PbNa₂TeSe (Cmcm) was studied in r2SCAN+rVV10 shifted to the HSE06 gap, where its calculated blueshift of the absorption onset from the bandgap equals 0.60 eV, its photon energy at which the direct absorption coefficient reaches 10 μm⁻¹ equals 2.15 eV, its α_direct at λ = 589 nm equals 8.7 per μm and its theoretical maximum power conversion efficiency of a 0.5 μm thick solar cell from direct absorption equals 16.6 %.
Rb₃InI₆O₁₈ (P1̄) was studied in DFT-r2SCAN, where its 11 component of the elastic stiffness tensor in Voigt notation equals 56.3 GPa, its 12 component of the elastic stiffness tensor in Voigt notation equals 15.3 GPa, its 13 component of the elastic stiffness tensor in Voigt notation equals 19.0 GPa, its 22 component of the elastic stiffness tensor in Voigt notation equals 56.0 GPa, its 23 component of the elastic stiffness tensor in Voigt notation equals 13.1 GPa and its 33 component of the elastic stiffness tensor in Voigt notation equals 57.5 GPa.